- Mn12Ge2SnSi (Fm-3): DFT-HSE06 (remark: another spin order may be lower) magnetic moment 47.11 μB per formula unit
- ErSeI (Pmmn): HISS (remark: not the ground state) magnetic moment 3.0 μB/formula unit
- Er3Ag4Sn4 (Immm): DFT-r2SCAN (remark: 4f moments left out) magnetic moment 0.00 μB per formula unit
- PbBi2O4 (P2): optB86b-vdW magnetic moment per formula unit 0.00 μB
- Pr3Ni4Si4 (Immm): revTPSS (remark: 4f moments left out) net magnetic moment 0.00 μB/formula unit
- Y2Fe2Al2C (C2/m): DFT-r2SCAN total spin moment per formula unit 0.00 μB
- SmNi4In (F-43m): DFT-r2SCAN (remark: 4f moments left out) total spin moment per formula unit 0.00 μB
- NiSi2N3 (Cmc2_1): DFT-r2SCAN net magnetic moment 1.00 μB per formula unit
- CoNi4 (I4/m): BEEF-vdW total spin moment 4.10 μB per formula unit
- MnTiF6 (P-1): MS1 net magnetic moment per f.u. 0.00 Bohr magnetons
- Bi3Ru3O11 (Pn-3): DFT-r2SCAN (remark: the magnetic order is undecided) magnetic moment 0.64 μB/formula unit
- NiRhAs (P4/nmm): rev-vdW-DF2 magnetic moment per formula unit 0.00 μB